Formula  Symmetry  System  Theory  Remark  γ_surf [J/m2]
BaNiF4  Cmc21  (110) surface, ending in F over Ni  r2SCAN+U  -  0.74
SrB4O7 (strontium tetraborate)  Pmn21, No. 31  (110)-oriented surface, SrO termination above O  DFT (r2SCAN)  -  1.09
RhAsS  Pca21, No. 29  (010)-oriented surface, S termination above Rh  DFT (r2SCAN)  -  0.94
CrMoCN  P-3m1  (11-20) surface, 5.5 Å film  DFT (r2SCAN)  doubtful  2.75
MgP4 (magnesium tetraphosphide)  P21/c, No. 14  (010)-oriented surface, P termination above P  DFT (r2SCAN)  -  0.89
Ba-Pd-Au compound BaPd3Au2  P6/mmm, No. 191  (11-21)-oriented surface  DFT (r2SCAN)  -  1.11
CuBe2BS4  Pmn21, No. 31  (110)-oriented surface  r2SCAN+rVV10  -  0.73
Ir-Rh compound Ir3Rh2  I4/mmm, No. 139  (110)-oriented surface, 3.8 Å thick  DFT (r2SCAN)  -  2.97